Computed values

## PbSi5Sn2 (space group #111)
r²SCAN results
unit cell volume: 206.2 Å³
number of formula units Z: 1

## AlAu (space group #62)
r²SCAN results
unit cell volume (8 atoms): 138.1 Å³